r2SCAN+U predicts that orthorhombic MoSi2O9As (No. 68) has a total spin moment per formula unit of 0.00 μB. r2SCAN gives cubic ZnPtBa (No. 198) a magnetic moment per formula unit of 0.00 μB. r2SCAN gives tetragonal europium hydride chloride (EuHCl) (No. 129) a net magnetic moment of 7.00 μB per formula unit. r2SCAN gives orthorhombic OsTc5Re3Ge (No. 31) a magnetic moment per formula unit of 0.00 μB. HSE06 gives tetragonal RuCoMo4Nb6 (No. 139) (remark: another spin order may be lower) a magnetic moment of 1.43 μB per formula unit. r2SCAN predicts that Ti2MnPt (P4/mmm) has a magnetic moment of 0.00 μB per formula unit. r2SCANh gives Cs2KCd3P3 (P-62m) a magnetic moment of 0.00 μB per formula unit. PBEsol predicts that FeCo8Ni (P3m1) (remark: another spin order may be lower) has a net moment of 15.36 μB/formula unit. PBEsol+SOC gives ErLa2O4Cl (P4/mmm) (remark: not the ground state) a net magnetic moment of 2.86 μB per formula unit. r2SCAN+D4 gives hexagonal molybdenum diselenide (MoSe2) (No. 187) a total spin moment of 0.00 μB per formula unit. r2SCAN gives rhombohedral Sn2NaAs2 (No. 166) a magnetic moment per formula unit of 0.00 μB. r2SCAN+rVV10 predicts that orthorhombic GeSbAsSe5 (No. 62) has a total spin moment of 0.00 μB per formula unit. r2SCAN predicts that tetragonal Be5Te3Se2 (No. 119) has a total spin moment of 0.00 μB/formula unit. r2SCAN gives hexagonal Re4HfGd (No. 186) a total magnetic moment per formula unit of 6.87 μB. PBEsol gives hexagonal Ga3CuTa2 (No. 194) a net moment per formula unit of 0.00 μB. r2SCAN predicts that orthorhombic MoYB4 (No. 55) has a net magnetic moment per formula unit of 0.00 μB.